With r2SCAN, we obtain for wurtzite-stannite Cu2MgSiS4 a conventional cell volume (16 atoms) of 298.1 Å³.

Calculations on Al4SeS3Cl4 (P1) with rVV10 yield a unit-cell volume of 293.9 Å³ and a number of atoms in the cell of 12.

With LDA, we obtain for thortveitite-type indium germanate (C2/m, monoclinic) a unit cell volume of 279.0 Å³ and a number of atoms in the cell of 22.

Calculations on Tl4In3GaC6 (Pm, monoclinic) with r2SCAN yield a conventional cell volume of 248.9 Å³, a number of formula units Z of 1 and a volume per atom of 17.78 Å³.

With HISS+SOC, we obtain for Pb3Cd2S5 (I4/mmm, tetragonal) a cell volume V (Z = 2) of 478.4 Å³.

With r2SCAN, we obtain for LuPtP (P-6m2, hexagonal) a unit cell volume of 54.51 Å³ and a number of atoms in the cell of 3.

Calculations on CaCuAs (I4_1md, tetragonal) with r2SCAN yield a unit cell volume (Z = 4) of 241.5 Å³.

Calculations on In3Al3N4Sb2 (P3m1, trigonal) with PBE+D3(BJ) yield a cell volume of 202.4 Å³ and a number of formula units Z of 1.